DFT results

Calculations on Au8In3Ge2 (C2/m) with DFT-r2SCAN yield an average Bader volume of Au of 22.5 Å3, an average Bader volume of In of 18.4 Å3 and an average Bader volume of Ge of 16.0 Å3.

Calculations on Ca$_{2}$ZnFeSi$_{4}$O$_{12}$ (C2) with r2SCAN+U yield an average Bader volume of Ca of 11.7 Å3, an average Bader volume of Zn of 8.6 Å3, an average Bader volume of Fe of 9.2 Å3, an average Bader volume of Si of 2.8 Å3 and an average Bader volume of O of 14.3 Å3.

With DFT-r2SCAN, we obtain for HfCuAl (Imm2) an average Bader volume of Hf of 15.4 Å3, an average Bader volume of Cu of 20.4 Å3 and an average Bader volume of Al of 13.0 Å3.

Calculations on Dy$_{4}$Bi$_{2}$S$_{9}$ (Pnma) with DFT-r2SCAN yield an average Bader volume of Dy of 15.7 Å3, an average Bader volume of Bi of 21.2 Å3 and an average Bader volume of S of 25.6 Å3.

Calculations on Eu₃US₆ (R3̄) with r2SCAN+rVV10 yield an average Bader volume of Eu of 19.8 Å3, an average Bader volume of U of 18.3 Å3 and an average Bader volume of S of 32.8 Å3.

Calculations on CsNaThO$_{3}$ (P2$_{1}$/m) with DFT-r2SCAN yield an average Bader volume of Cs of 35.8 Å3, an average Bader volume of Na of 9.4 Å3, an average Bader volume of Th of 19.5 Å3 and an average Bader volume of O of 18.9 Å3.

Calculations on Pt$_{2}$ZnIn$_{2}$ (P-3m1) with DFT-r2SCAN yield an average Bader volume of Pt of 22.2 Å3, an average Bader volume of Zn of 12.6 Å3 and an average Bader volume of In of 17.9 Å3.

With DFT-r2SCAN, we obtain for osarsite (OsAsS) (P2$_{1}$/c) an average Bader volume of Os of 15.9 Å3, an average Bader volume of As of 16.9 Å3 and an average Bader volume of S of 16.4 Å3.

Calculations on Ca$_{3}$Ag$_{3}$Al$_{8}$ (Immm) with DFT-r2SCAN yield an average Bader volume of Ca of 14.2 Å3, an average Bader volume of Ag of 25.2 Å3 and an average Bader volume of Al of 20.5 Å3.

With r2SCAN+rVV10, we obtain for NaCl-type neodymium monobismuthide an average Bader volume of Nd of 22.7 Å3 and an average Bader volume of Bi of 45.0 Å3.

Calculations on Pt$_{3}$In$_{2}$As (Cmcm) with DFT-r2SCAN yield an average Bader volume of Pt of 21.3 Å3, an average Bader volume of In of 17.3 Å3 and an average Bader volume of As of 16.3 Å3.

With r2SCAN+rVV10, we obtain for Sc$_{6}$SnBi$_{2}$Te$_{3}$ (C2/m) an average Bader volume of Sc of 12.6 Å3, an average Bader volume of Sn of 38.5 Å3, an average Bader volume of Bi of 39.6 Å3 and an average Bader volume of Te of 38.8 Å3.

Calculations on PdZn2 (Cmm2) with DFT-r2SCAN yield an average Bader volume of Pd of 17.3 Å3 and an average Bader volume of Zn of 12.3 Å3.

Calculations on Ca$_{5}$Sb$_{3}$ (P6$_{3}$/mcm) with r2SCAN+rVV10 yield an average Bader volume of Ca of 16.7 Å3 and an average Bader volume of Sb of 51.9 Å3.

Calculations on MgMoN2 (P63/mmc) with DFT-r2SCAN yield an average Bader volume of Mg of 4.4 Å3, an average Bader volume of Mo of 10.6 Å3 and an average Bader volume of N of 11.8 Å3.

With DFT-r2SCAN, we obtain for Nb$_{4}$V$_{2}$Si$_{5}$ (Ibam) an average Bader volume of Nb of 14.3 Å3, an average Bader volume of V of 10.4 Å3 and an average Bader volume of Si of 16.5 Å3.

With r2SCAN+U, we obtain for Li$_{4}$ZnMnO$_{6}$ (C2) an average Bader volume of Li of 2.9 Å3, an average Bader volume of Zn of 7.4 Å3, an average Bader volume of Mn of 6.5 Å3 and an average Bader volume of O of 12.8 Å3.

Calculations on Li$_{3}$Ce$_{2}$YSe$_{6}$ (C2/m) with DFT-r2SCAN yield an average Bader volume of Li of 4.2 Å3, an average Bader volume of Ce of 20.9 Å3, an average Bader volume of Y of 15.2 Å3 and an average Bader volume of Se of 37.9 Å3.

Calculations on LaOs$_{2}$Al$_{2}$B (P4/mmm) with DFT-r2SCAN yield an average Bader volume of La of 21.5 Å3, an average Bader volume of Os of 24.4 Å3, an average Bader volume of Al of 11.2 Å3 and an average Bader volume of B of 8.5 Å3.

Calculations on MnRh$_{5}$Pt$_{6}$ (Immm) with DFT-r2SCAN yield an average Bader volume of Mn of 9.5 Å3, an average Bader volume of Rh of 13.7 Å3 and an average Bader volume of Pt of 16.1 Å3.

With DFT-r2SCAN, we obtain for LaAu$_{3}$Ge$_{2}$ (C2/m) an average Bader volume of La of 22.2 Å3, an average Bader volume of Au of 22.4 Å3 and an average Bader volume of Ge of 17.7 Å3.

Calculations on Sc$_{3}$Fe$_{7}$B$_{2}$ (R-3m) with DFT-r2SCAN yield an average Bader volume of Sc of 10.9 Å3, an average Bader volume of Fe of 14.3 Å3 and an average Bader volume of B of 9.8 Å3.

Calculations on La$_{2}$Ni$_{12}$P$_{7}$ (P-6) with DFT-r2SCAN yield an average Bader volume of La of 18.3 Å3, an average Bader volume of Ni of 10.8 Å3 and an average Bader volume of P of 14.7 Å3.

Calculations on ZrTiCSe (P-3m1) with DFT-r2SCAN yield an average Bader volume of Zr of 12.8 Å3, an average Bader volume of Ti of 9.4 Å3, an average Bader volume of C of 14.8 Å3 and an average Bader volume of Se of 23.0 Å3.